r2SCAN+U run on MoP3O9 (Cc) finished: magnetic moment = 0.00 μB per atom
r2SCAN+U+rVV10 run on monoclinic CuSi2O5 (P2/m, no. 10) (remark: the magnetic order is undecided) finished: magnetic moment = 0.12 μB per atom